DFT results

We ran r2SCAN, with independent particles on Ca3Mg2Al4Si4P2 (space group P-3m1) and found that its optical constant k of the film at 365 nm is 2.74 and its film n at 365 nm is 3.47.
When Laves phase Fe₃U₂Ge is calculated with r2SCAN, with independent particles, the optical constant k of the film at 365 nm is 3.10 and the film n at 365 nm is 2.88.
We ran r2SCAN, with independent particles on Pt₃Pd₂Sm (space group P6/mmm) and found that its optical constant k of the film at 365 nm is 2.81 and its film n at 365 nm is 1.83.
When Pd₃Ba₄Si₁₆As₄ (space group P4̄3n) is calculated with r2SCAN with the gap of HSE06, with independent particles, the optical constant k of the film at 365 nm is 2.51 and the film n at 365 nm is 3.22.